Calculated properties

PtPdSi4 [P4/mmm]
functional: LDA
lowest zone-center optical phonon frequency (negative if imaginary): 85.61 1/cm

chalcopyrite zinc germanium arsenide
functional: PET-OMAD-S (machine-learned potential)
lowest zone-center optical phonon frequency (negative if imaginary): 66.91 1/cm

ZrSSe [P21/m], -1.5% biaxial strain in the (100) plane
functional: r²SCAN+D3(BJ)
lowest zone-center optical phonon frequency (negative if imaginary): 70.66 1/cm

ordered Sn0.125Si0.875 [Cm], -0.8% biaxial strain in the (001) plane
functional: PET-OMat-S (machine-learned potential)
lowest zone-center optical phonon frequency (negative if imaginary): 67.63 1/cm

titanium monotelluride [I41md], on the lattice of HfTe
functional: r2SCAN
lowest zone-center optical phonon frequency (negative if imaginary): 96.03 1/cm

Mo7 Ti1 [P4/mmm], -3% biaxial strain in the (001) plane, other dimensions held
functional: PBEsol
lowest zone-center optical phonon frequency (negative if imaginary): 169.3 1/cm

Pt2 S1 Se5 Ta1 [P3m1], at 2 GPa
functional: r²SCAN+D3(BJ)
lowest zone-center optical phonon frequency (negative if imaginary): 27.16 1/cm

A15 Mo3Sn [Pm-3n], +1.6% biaxial strain in the (110) plane
functional: HSE06
lowest zone-center optical phonon frequency (negative if imaginary): 98.72 1/cm

In1 Ir1 Rh1 Ti1 [I-4m2], +0.5% biaxial strain in the (001) plane
functional: PET-OMAD-S (machine-learned potential)
lowest zone-center optical phonon frequency (negative if imaginary): 137.1 1/cm

Al2 As3 B3 Sb2 [Imm2], at 4 GPa
functional: MACE-MPA-0 (machine-learned potential)
remark: doubtful: it relaxed to a cell whose proportions differ from the given one's by over 8%
lowest zone-center optical phonon frequency (negative if imaginary): 39.41 1/cm

Be1 Ge1 Hg1 Te4 [I-4]
functional: HISS
lowest zone-center optical phonon frequency (negative if imaginary): 48.88 1/cm

C2 Li1 N3 [Cmcm]
functional: HSE06+D3
lowest zone-center optical phonon frequency (negative if imaginary): 22.00 1/cm

Br1 Cl1 H2 K4 [P2/m], at 2 GPa
functional: r²SCAN+D3(BJ)
lowest zone-center optical phonon frequency (negative if imaginary): 53.92 1/cm
direction-averaged optical dielectric constant: 2.567
direction-averaged n(0): 1.602

K2 Na2 O1 Se1 [P4mm], -1.6% biaxial strain in the (100) plane
functional: r2SCAN
lowest zone-center optical phonon frequency (negative if imaginary): -36.28 1/cm
direction-averaged optical dielectric constant: 3.365
direction-averaged n(0): 1.835

orthorhombic potassium niobate, +0.8% biaxial strain in the (010) plane
functional: r²SCAN+D3(BJ)-ATM
lowest zone-center optical phonon frequency (negative if imaginary): -130.5 1/cm
direction-averaged optical dielectric constant: 4.935
direction-averaged n(0): 2.221
measured: unstrained KNbO3 (Amm2): electronic permittivity = 4.69, refractive index = 2.23

h-TiAl2, -3% biaxial strain in the (100) plane
functional: HSE06
lowest zone-center optical phonon frequency (negative if imaginary): 220.8 1/cm

KGeH3 [R3m]
functional: PBEsol
lowest zone-center optical phonon frequency (negative if imaginary): 36.63 1/cm
direction-averaged optical dielectric constant: 5.163
direction-averaged n(0): 2.272

In1 N4 Sc1 Y2 [P4/mmm], -0.5% biaxial strain in the (001) plane
functional: r2SCAN
lowest zone-center optical phonon frequency (negative if imaginary): -151.9 1/cm

stannite silver zinc tin sulfide, +0.5% biaxial strain in the (001) plane
functional: WC
lowest zone-center optical phonon frequency (negative if imaginary): 33.57 1/cm

Ca2PtAuN [P4/mmm]
functional: PBEsol
lowest zone-center optical phonon frequency (negative if imaginary): 33.98 1/cm
ρ_ab (phonon-limited, 300 K): 23.52 μΩ-cm
e-ph resistivity at room temperature (I ∥ c): 6.285 μΩ-cm
dimensionless electron–phonon coupling λ_el-ph: 0.219
electron mean free path λ (300 K): 12.78 nm

Ba3 Co1 N2 O1 [P4/mmm]
functional: SevenNet-0 (machine-learned potential)
lowest zone-center optical phonon frequency (negative if imaginary): -92.59 1/cm

Ga1 V5 [Cmmm]
functional: LDA
lowest zone-center optical phonon frequency (negative if imaginary): 139.2 1/cm

Ca2ZrFeO6 [Fm-3m]
functional: PBEsol
remark: doubtful
lowest zone-center optical phonon frequency (negative if imaginary): -194.0 1/cm

Mg2GaGe [Amm2]
functional: PBEsol
lowest zone-center optical phonon frequency (negative if imaginary): 91.25 1/cm
dimensionless electron–phonon coupling λ_el-ph: 0.366
electron mean free path λ (300 K): 13.53 nm

C1 Hf2 Ti2 [P-3m1]
functional: MACE-MPA-0 (machine-learned potential)
lowest zone-center optical phonon frequency (negative if imaginary): 60.46 1/cm

Mg1 Sb2 Zr1 [P-3m1]
functional: PET-OMat-S (machine-learned potential)
lowest zone-center optical phonon frequency (negative if imaginary): 113.2 1/cm

Ru3 Si4 W1 [R3]
functional: HISS
lowest zone-center optical phonon frequency (negative if imaginary): 135.7 1/cm

full-Heusler TaFe2Al [Fm-3m], +0.8% biaxial strain in the (110) plane
functional: PBEsol
lowest zone-center optical phonon frequency (negative if imaginary): 208.7 1/cm
lattice thermal conductivity (κ_xx + κ_yy + κ_zz)/3 at room temperature: 27.13 W m-1 K-1
average κ_L at room temperature (isotopically pure): 27.39 W m-1 K-1

Ba1 Ca1 Cu1 Ge1 [R3m]
functional: PBEsol
lowest zone-center optical phonon frequency (negative if imaginary): 72.17 1/cm
ρ_ab (phonon-limited, 300 K): 74.59 μΩ-cm
e-ph resistivity at room temperature (I ∥ c): 193.3 μΩ-cm
dimensionless electron–phonon coupling λ_el-ph: 0.553
electron mean free path λ (300 K): 2.806 nm

Cs1 F1 H2 Mg1 [P4/mmm]
functional: PET-MAD-S 1.6+D3(BJ) (machine-learned potential)
lowest zone-center optical phonon frequency (negative if imaginary): 166.2 1/cm

Al1 La2 Ni2 [Immm]
functional: r2SCAN
lowest zone-center optical phonon frequency (negative if imaginary): 73.98 1/cm

Ag1 Ga2 Li1 S4 [I-42m]
functional: PBEsol
lowest zone-center optical phonon frequency (negative if imaginary): 60.11 1/cm